Computed values

| compound | space group | case | functional | V/N [A^3/atom] |
|---|---|---|---|---|
| monoclinic InGaAlTe3 | Cm | (001) in-plane biaxial strain of +1.6% | PET-MAD-S 1.6+D3(BJ) (machine-learned potential) | 33 |